Computed values

Crystal	Space group	Functional	Result
KNaF2	R-3m	PBE+D3(BJ)	unit cell volume (hexagonal axes) 186.7 Å³; number of atoms in the cell 12
InGeO3	P-31m	SevenNet-0 (machine-learned potential)	unit cell volume (Z = 2) 153.4 Å³
CO2	Pbcn	r2SCAN+rVV10	unit-cell volume (Z = 4) 165.1 Å³
CdPbO3	R-3c	MACE-MPA-0 (machine-learned potential)	conventional cell volume (hexagonal axes, 30 atoms) 450.1 Å³
SnPO3F	P1	r2SCAN	unit cell volume 203.0 Å³; number of atoms in the cell 12
stibnite Sb2S3	Pnma	MACE-MPA-0 (a learned potential that was trained on PBE), at its own relaxed structure and not DFT's	unit cell volume 547.2 Å³; number of atoms in the cell 20
MnIrCoSn	F-43m	SevenNet-0 (machine-learned potential)	volume of the unit cell (16 atoms) 235.0 Å³
VGaF3	Pm-3m	SevenNet-l3i5 (machine-learned potential)	cell volume V 75.77 Å³; number of atoms in the cell 5